Simulation summary

dielectric-dependent PBE0 predicts that a-Ta0.7Ti0.3O2.35 in contact with monolayer MoS2 (remark: a learned potential made the glass; this method failed its lab check) has a computed dielectric film band gap (Eg) of 5.198 eV.
dielectric-dependent PBE0 gives a-SiSnO4 in contact with Ge (remark: a learned potential made the glass; this method failed its lab check) a computed dielectric film band gap (Eg) of 5.559 eV.
dielectric-dependent PBE0 gives a-Al0.5Ga0.5O1.09N0.27 in contact with 4H-SiC (remark: a learned potential made the glass) a computed dielectric film band gap (Eg) of 4.857 eV.
dielectric-dependent PBE0 predicts that a-Hf0.7B0.3O1.85 in contact with 4H-SiC (remark: a learned potential made the glass) has a computed dielectric film band gap (Eg) of 6.811 eV.